Q: What does r2SCAN give for SrMg3Ag intermetallic [P2_1/m]?
A: The volume of the unit cell is 261.3 Å³ and the number of atoms in the cell is 10.

Q: What does r2SCAN give for Ag2Au3Ga intermetallic [C2/c]?
A: The volume of the conventional unit cell is 416.2 Å³, the number of formula units Z is 4 and the volume per atom is 17.34 Å³.